Calculated properties

1. PbBi₆O₂₀P₄ [P1̄]: r²SCAN unit-cell volume (Z = 1) 428.4 Å³
2. NbSTe [R3m]: PBE+D3(BJ) unit cell volume (hexagonal axes, Z = 3) 195.2 Å³
3. SrNaSb [P6₃/mmc]: r²SCAN unit-cell volume 187.9 Å³, number of formula units Z 2
4. Al8P3As5 [P2]: r²SCAN unit cell volume 350.9 Å³, number of formula units Z 1
5. AlMoV₂ [P4/mmm]: r²SCAN cell volume 57.52 Å³, number of formula units Z 1
6. rubidium aluminate [Fd3̄m]: r²SCAN conventional cell volume 516.8 Å³, number of atoms in the cell 32
7. K₂CsAsF₆ [P2₁/c]: r²SCAN conventional cell volume (20 atoms) 390.6 Å³
8. Cr₂ZnSe₄ [Fd3̄m]: OFR2 unit cell volume 1132 Å³, number of atoms in the cell 56, volume per atom 20.21 Å³
9. TiBi₂O₅ [Cmc2₁]: PET-OMat-S (machine-learned potential) unit cell volume (32 atoms) 514.7 Å³
10. Cu₄PtY [F4̄3m]: PET-OMat-S (machine-learned potential) cell volume V (Z = 4) 350.8 Å³, volume per atom 14.62 Å³
11. Cu2AlBSe4 [I-4]: r²SCAN cell volume V 308.5 Å³, number of atoms in the cell 16
12. hafnium(II) oxide [P6̄2m]: r²SCAN unit cell volume (6 atoms) 74.63 Å³
13. Hf₄N₂O₅ [I4cm]: HSE volume of the conventional unit cell 1027 Å³, number of atoms in the cell 88
14. Y₂SbSe [R3̄m]: WC unit cell volume (hexagonal axes) 310.6 Å³, number of formula units Z 3
15. CuAu-ordered AlGaAs₂ [P4̄m2]: r²SCAN volume of the conventional unit cell 91.70 Å³, number of atoms in the cell 4
16. PdCsO₆Cl [P312]: r²SCAN unit cell volume 139.0 Å³, number of atoms in the cell 9
17. Co₃Ta₈Si [P422]: r²SCAN cell volume V 186.5 Å³, number of atoms in the cell 12
18. LiBeBN2 [P42/m]: GGA-PBE unit cell volume 91.20 Å³, number of formula units Z 2, volume per atom 9.120 Å³
19. CaCs₂Br₄ [I4/mmm]: r2SCAN+rVV10 unit cell volume 563.9 Å³, number of formula units Z 2
20. Al₂Ga₃N₅ [P3m1]: r²SCAN cell volume V 879.2 Å³, number of formula units Z 8
21. Bi₄Pd₃Ce₃ [I4̄3d]: revTPSS conventional cell volume 974.4 Å³, number of atoms in the cell 40
22. AlGaNAs [P3m1]: r²SCAN volume of the conventional unit cell 65.00 Å³, number of formula units Z 1, volume per atom 16.25 Å³
23. Cs3SO4H [P-43m]: vdW-DF2 cell volume (9 atoms) 216.8 Å³
24. Cu₇W [Fm3̄m]: HSE12s unit-cell volume (Z = 4) 408.4 Å³
25. Ru₄MoNb₅ [P4/mmm]: r²SCAN cell volume (10 atoms) 159.7 Å³
26. HgAgSCl [Pmma]: r²SCAN conventional cell volume (Z = 4) 410.4 Å³
27. Cr₄NbTa [F4̄3m]: HSE unit cell volume 323.6 Å³, number of atoms in the cell 24
28. GaInNAs [R3m]: GGA-PBEsol unit cell volume (hexagonal axes, 12 atoms) 224.2 Å³
29. MoV₇Ni₈Sr₂Ba₂O₃₂ [P1]: r2SCAN+U unit cell volume 633.9 Å³, number of atoms in the cell 52
30. Si₅Ge₃ [Cm]: r²SCAN cell volume V (16 atoms) 349.9 Å³
31. zinc silicon nitride [R3m]: SevenNet-l3i5+D3(BJ) (machine-learned potential) volume of the unit cell (hexagonal axes) 125.7 Å³, number of formula units Z 3, volume per atom 10.47 Å³
32. chalcopyrite cadmium silicon diarsenide: GGA-PBEsol unit cell volume 380.1 Å³, number of formula units Z 4